{"compound": "NiSrSb", "space_group": "P-6m2, #187", "method": "r²SCAN+rVV10", "net magnetic moment μ [μB per atom]": 0.0}
{"compound": "LiTl3SiS4", "space_group": "R3m", "method": "GGA-PBE", "net magnetic moment μ [μB per atom]": 0.0}
{"compound": "Eu2BrCl3", "space_group": "Pmn2_1, #31", "method": "GGA-PBE", "net magnetic moment μ [μB per atom]": 2.3}
{"compound": "AuTi2H2", "space_group": "I4/mmm, #139", "method": "rev-vdW-DF2", "net magnetic moment μ [μB per atom]": 0.0}